GGA-PBE predicts that RbVBr3 (P63/mmc) (remark: other calculations of this phase find no net moment) has a net magnetic moment of 3.0 μB/formula unit.
r²SCAN+rVV10 gives RbBa5Sn2Bi (Amm2) a net magnetic moment of 0.00 μB per formula unit.
r2SCAN meta-GGA predicts that ScPd5Ga2 (I4/mmm) has a total spin moment per formula unit of 0.00 μB.
r2SCAN meta-GGA predicts that NaCoTi3O8 (Cm) has a magnetic moment per formula unit of 0.00 μB.
r²SCAN0 predicts that Cs2MgF4 (I4/mmm) has a total spin moment of 0.00 μB/formula unit.
rev-vdW-DF2 predicts that AuSe4S2Br2 (P-1) has a total magnetic moment of 0.00 μB/formula unit.
TPSS predicts that Ti4Cr2CN (P-3m1) (remark: another spin order may be lower) has a total spin moment of 4.34 μB per formula unit.
r²SCAN+rVV10 gives cesium germanium trichloride (I-43m) a magnetic moment of 0.00 μB/formula unit.